Pb5S4Se in R-3m, no. 166 was studied in PET-OMAD-S (machine-learned potential), where its unit cell volume (hexagonal axes) equals 787.6 Å³ and its number of formula units Z equals 3.